DFT results

r2SCAN gives Cd5Fe6O14 (Cmc21) a maximum local magnetic moment of 3.59 μ_B, a saturation magnetic polarisation J_s of 0.00 T and a ferromagnetic stabilization energy relative to the lowest competing magnetic order of -234 meV per magnetic atom.

r2SCAN+rVV10 gives Po (R-3m) a R(450 nm) of 98 %, a R(550 nm) of 98 %, a R(633 nm) of 98 % and a R(650 nm) of 98 %.

r2SCAN+U gives Bi25TiO39 (P1) an E_form of -1.4 eV atom⁻¹.

r2SCAN+rVV10 shifted to the HSE06 gap gives thallium niobium oxide (Tl4Nb2O7) (P-3m1, No. 164) a threshold energy for direct absorption of 1 per micrometer of 3.93 eV, a computed excess of the optical onset over the energy gap of 0.89 eV, a threshold energy for direct absorption of 10 per micrometer of 4.20 eV, a direct absorption coefficient at 589 nm of 0.00 per μm and an ideal solar cell efficiency η (thickness L = 0.5 μm, direct absorption) of 0.3 %.

r2SCAN with HSE06's shift gives AlBSiOx glass (Al:B:Si = 76:15:9) (remark: a learned potential made the glass) a computed Tauc gap energy E_T of 5.993 eV and a refractive index at 633 nm of 1.632.

r2SCAN gives Y2Zn2Sn intermetallic (P4/mbm, No. 127) a R(450 nm) of 50 %, a R(550 nm) of 55 %, a R(633 nm) of 54 % and a R(650 nm) of 54 %.

PBEsol gives MgCd3S4 (P-43m) a computed lowest direct bandgap of 1.549 eV.

r2SCAN predicts that Y5Rh4Ga intermetallic (P4/mmm, No. 123) has a ρλ product along the least favorable axis of 19.1 ×10⁻¹⁶ Ω m².